{"compound": "TiGeTe6", "space_group": "C2/m", "method": "r2SCAN+rVV10", "volume [Å³/atom]": 30.3}
{"compound": "La₃ScN", "space_group": "Pm-3m", "method": "PET-MAD-S 1.6 (machine-learned potential)", "volume [Å³/atom]": 27.1}
{"compound": "CaMnRh₂O₆", "space_group": "P6₃/mcm", "method": "r2SCAN+U", "volume [Å³/atom]": 12.9}
{"compound": "Li₂CuAsO₄", "space_group": "Pc", "method": "r²SCAN", "volume [Å³/atom]": 10.9}